anti-NiAs-type NbN was studied in optB88-vdW (remark: doubtful: the pseudopotential, basis or grid may have caused an error), where its unit cell volume (Z = 2) equals 43.87 Å³.